V₂NH in P3̄m1, no. 164
functional: Meep, on r²SCAN
WGP extinction ratio at λ = 365 nm: 27.1 dB
transmittance of the wire-grid polarizer at 365 nm: 66 %

B32 sodium thallide
functional: Meep, on r²SCAN
WGP extinction ratio at λ = 365 nm: 21.5 dB
transmittance of the wire-grid polarizer at 365 nm: 72 %